Zr₅NbPd₄ (space group P4/mmm, tetragonal); r2SCAN meta-GGA; volume: 19 Å³ per atom
Ba3SrCa2S6 (space group Cm); r²SCAN+D4+SOC; volume: 28 Å³ per atom
Li₂ZrI₆ (space group R-3, rhombohedral); r²SCAN+D3(BJ); volume: 34 Å³ per atom
Li₂EuGeSe₂S₂ (space group C2, monoclinic); r2SCAN meta-GGA; volume: 22 Å³ per atom